We ran HSE06 on Tl2ErF5 (space group Immm) (remark: 4f levels left out) and found that its calculated least direct gap is 5.29 eV, its calculated band gap with spin-orbit coupling is 4.75 eV and its calculated least direct gap with spin-orbit coupling is 5.10 eV.

When CaVCrB6 (space group Imm2) (-0.8% biaxial strain in the (001) plane) is calculated with PBEsol, the calculated band gap is 0.00 eV.

We ran r2SCAN on Y2Rh2Ge (space group C2/c) and found that its interband ε2 (3 eV) is 14 and its interband ε2 (5 eV) is 8.3.

When Ti$_6$ON$_5$ (space group #12) is calculated with r2SCAN, the density is 5.41 g/cm³, the energy above competing phases is 3 meV/atom, the cohesive energy is 6.65 eV/atom and the states at Fermi level is 0.49 per eV per atom.